Computed values

tetragonal Sn₈GaGe (space group I4̄) | PBEsol, quasi-harmonic to first order, at constant pressure, with the electrons' part, if any | constant-pressure heat capacity at room temperature calculated with PBEsol 243 J/(mol K)
fcc Au | PET-OMAD-S (machine-learned potential) | coefficient of linear expansion at room temperature averaged over the three principal axes 16.81 ppm/K | mode-averaged Grüneisen parameter at room temperature 3.373 | Cp (300 K) 25.78 J/(mol K) | standard entropy at 298.15 K 48.51 J/(mol K); vs experiment: linear thermal expansion coefficient = 14.2 10⁻⁶/K (annealed), Grüneisen parameter = 2.95 (fcc, 298 K), heat capacity = 25.6 J/(mol K) (fcc), standard entropy = 11.32 cal/(mol K) (298.16 K, calorimetry)